| crystal | space group | functional | result |
|---|---|---|---|
| YMg6Ag2 | P4/mmm | r²SCAN | unscreened Drude plasma energy 6.25 eV; smallest eigenvalue of the unscreened plasma frequency tensor 5.47 eV; lowest bulk plasmon energy 10.60 eV; localized surface plasmon resonance quality factor −ε_1/ε_2 at 633 nm 1.0; total solar absorptance of an opaque surface 20 %; visible light transmission (VLT) through a 10 nm film 21 % |
| NbAuBi | I4/mmm | r²SCAN | unscreened Drude plasma energy 4.74 eV; smallest eigenvalue of the unscreened plasma frequency tensor 2.42 eV; lowest bulk plasmon energy 13.15 eV; total solar absorptance of an opaque surface 44 %; visible light transmission (VLT) through a 10 nm film 24 %; width of the hyperbolic region 0.00 eV |
| Cu7Ag | Cmmm | r²SCAN | unscreened Drude plasma energy 8.86 eV; smallest eigenvalue of the unscreened plasma frequency tensor 8.75 eV; localized surface plasmon resonance quality factor −ε_1/ε_2 at 633 nm 1.4; total solar absorptance of an opaque surface 18 %; visible light transmission (VLT) through a 10 nm film 41 %; mean interband ε″ (800–2500 nm) 1.5 |
| Ni5Zn2GeB2 | P4/mbm | r²SCAN | unscreened Drude plasma energy 3.91 eV; smallest eigenvalue of the unscreened plasma frequency tensor 3.19 eV; lowest bulk plasmon energy 15.60 eV; localized surface plasmon resonance quality factor −ε_1/ε_2 at 633 nm 0.29; total solar absorptance of an opaque surface 40 %; visible light transmission (VLT) through a 10 nm film 32 % |